Simulation summary

## Sn(100) on PbWO4(101) (scheelite structure)
r2SCAN+rVV10 results
remark: this method failed a lab check: a work of adhesion's change between two substrates
interfacial cleavage energy: 0.390 J m-2
adhesion energy Wad (capped at twice the metal's surface energy): 0.393 J m-2
wetting angle θ: 110 degrees

## Ti3MoZn2 in Cmmm
r²SCAN results
color coordinate L*: 78
CIE a*: 1
yellowness (b*): -1
C*: 2

## MgHg2Se3 in Cmc21
r²SCAN results
lowest optical phonon frequency at Γ (imaginary shown as negative): 21.29 cm⁻¹
κl,avg (300 K): 0.551 W/mK
directionally averaged lattice thermal conductivity at 300 K without isotope scattering: 0.553 W/mK

## Ag₂MgSnS₄ in #111, N_{S}
HSE results
(0/−1) charge transition level above the VBM: 0.75 eV
(0/−1) charge transition level below the CBM: 0.85 eV

## WAlSi in #107
r²SCAN results
5d orbital population per W atom (occupied states): 5.3
barycentre of the filled part of the W 5d band referenced to the Fermi energy: -2.29 eV
3p orbital population per Al atom (occupied states): 2.1
barycentre of the filled part of the Al 3p band referenced to the Fermi energy: -4.05 eV
3p orbital population per Si atom (occupied states): 2.8
barycentre of the filled part of the Si 3p band referenced to the Fermi energy: -3.79 eV

## Ag₄ScF₇ in #12
r²SCAN results
E(VB) − E(VB−1): 0.01 eV

## V₂AlC MAX phase in #194, +1.5% uniaxial strain parallel to [11̄00]
SCAN+rVV10 results
mean atomic volume: 11.8 A^3/atom

## Ti₃TaIr₁₂ in #123
r²SCAN results
⟨q_Bader⟩(Ti): 1.64 e
⟨q_Bader⟩(Ta): 1.79 e
⟨q_Bader⟩(Ir): -0.56 e

## La4SnTeSe2 in Imma
r2SCAN+rVV10 results
remark: metallic, and in good metals electrons carry most of the heat
B/G: 1.84
vl: 4.14 km/s
shear sound velocity: 2.33 km/s
average elastic wave velocity vm: 2.59 km/s
θ_Debye: 244 K
minimal lattice thermal conductivity (k_min): 0.49 W/mK

## Pt(100) (Fm3̄m) deposited on Fe₄N(100) (Pm3̄m), lattice match 2
r2SCAN+rVV10 results
work of separation (WoS): 6.39 J m-2
smallest cross-interface atomic separation: 2.61 angstrom
interfacial contact potential: 1.70 eV

## Ra₂HfTiO₆ in #225
G0W0@r2SCAN, with spin-orbit coupling where it matters, averaged at 300 K, over all directions results
average hole effective mass (G0W0): 1.55 m_0

## Ag₃TiF₇ in #160
r²SCAN results
remark: signs depend on the cell's orientation
Pockels tensor component r51 (electronic part): 0.21 pm/V
Pockels tensor component r22 (electronic part): 0.19 pm/V
Pockels tensor component r33 (electronic part): 0.96 pm/V
Pockels tensor component r13 (electronic part): 0.21 pm/V